First-principles data

Cu2S3SeSiZn (Cm) by r2SCAN+rVV10 → largest acousto-optic figure of merit for longitudinal sound 5.65 10⁻¹⁵ s³/kg, largest Brillouin figure n⁷p²/ρv 333 10⁻⁹ m² s/kg, change of the mean refractive index with pressure 0.26 10⁻³ per GPa, largest stress-optic coefficient 31.12 per TPa
Cu4Ga4Sr (I4/m) by r²SCAN → states at the Fermi level per eV per atom of its element (Sr 4d) 0.30, states at the Fermi level per eV per atom of its element (Cu 3d) 0.038, states at the Fermi level per eV per atom of its element (Ga 4s) 0.019, states at the Fermi level per eV per atom of its element (Ga 4p) 0.18
Ag2GeHg5S8 (I-4m2) by r2SCAN+rVV10 → volume 24 Å³ per atom
Rh3Sn2Zr2 (R3m) by r²SCAN → states at the Fermi level 0.51 per eV per atom